Simulation summary

Within SevenNet-l3i5 (machine-learned potential), ZnMg$_{3}$O$_{4}$ (P4/mmm) is found to have a unit cell volume of 78.34 Å³, a number of atoms in the cell of 8 and a volume per atom of 9.792 Å³.
NbSn2S6 (R-3) was studied in r2SCAN+D3(BJ), where its unit cell volume (hexagonal axes) equals 607.8 Å³, its number of atoms in the cell equals 27 and its volume per atom equals 22.51 Å³.
TiNi4Au (F-43m) was studied in MACE-MPA-0 (machine-learned potential), where its unit cell volume equals 305.9 Å³, its number of atoms in the cell equals 24 and its volume per atom equals 12.75 Å³.
Within r2SCAN+rVV10, SrKAs (P4/nmm) is found to have a unit cell volume (6 atoms) of 188.1 Å³.
In$_{3}$Ni$_{2}$Ba (Cmcm) was studied in r²SCAN, where its unit cell volume (24 atoms) equals 528.0 Å³.
V7Mo2 (C2/m) was studied in r²SCAN, where its unit cell volume (Z = 2) equals 248.4 Å³.
gray antimony (Sb) was studied in GGA-PBEsol, where its unit cell volume (hexagonal axes, 6 atoms) equals 178.8 Å³ and its volume per atom equals 29.81 Å³.
GaRuFe (P2$_{1}$/m) was studied in GGA-PBEsol, where its unit cell volume (6 atoms) equals 75.69 Å³.
PtRuPd$_{2}$Si$_{8}$ (Pmm2) was studied in PET-OMat-S (machine-learned potential), where its unit cell volume (Z = 1) equals 190.8 Å³.
Ga$_{2}$InN$_{3}$ (P6$_{3}$mc) was studied in GGA-PBEsol, where its unit cell volume (Z = 2) equals 152.1 Å³.
Within r²SCAN, GaBiBa$_{2}$O$_{6}$ (R$\bar{3}$m) is found to have a unit cell volume (hexagonal axes, 60 atoms) of 881.4 Å³ and a volume per atom of 14.69 Å³.
SnTaS3Se (P3m1) was studied in r2SCAN+rVV10, where its unit cell volume equals 132.0 Å³ and its number of formula units Z equals 1.
Within r2SCAN+rVV10, 1T-FeI$_{2}$ is found to have a unit cell volume (Z = 1) of 93.30 Å³ and a volume per atom of 31.10 Å³.
Within r²SCAN, Ga$_{2}$InZn (P4$_{2}$/mnm) is found to have a unit cell volume of 343.5 Å³ and a number of formula units Z of 4.
Within r2SCAN+rVV10, Ba2CoO3 (Immm) is found to have a unit cell volume (12 atoms) of 205.4 Å³.
Within PET-OMAD-S (machine-learned potential), LiNbO3-type MgSiO$_{3}$ is found to have a unit cell volume (hexagonal axes, 30 atoms) of 252.9 Å³.